DFT results

RbSO2F (rubidium fluorosulfite) in P21/m, no. 11 | r2SCAN+rVV10 | net magnetic moment μ: 0.0 Bohr magnetons per atom
Cd4Te2SeS in Pm, no. 6 | r2SCAN+rVV10 | net magnetic moment μ: 0.0 Bohr magnetons per atom
Y6AgIn in I4/mmm, no. 139 | r2SCAN | net magnetic moment μ: 0.0 Bohr magnetons per atom
ReO3-type scandium fluoride | r2SCAN+rVV10 | net magnetic moment μ: 0.0 Bohr magnetons per atom